When zinc sulfide (001) with a Zr5Si3 overlayer is calculated with r2SCAN with HSE06 band edges (remark: this method failed a lab check: a barrier's change between two contacts on one III–V crystal; this method failed a lab check: a barrier's change between two nitrides or other such compounds on Si or Ge), the electron barrier is 1.19 eV and the hole barrier is 2.17 eV. When BeGeN2 in Pna2_1 (for T = 300 K) is calculated with r2SCAN meta-GGA, the median free path (heat carriers) is 290 nm, the median speed (heat carriers) is 4.9 km/s and the median lifetime (heat carriers) is 55 ps.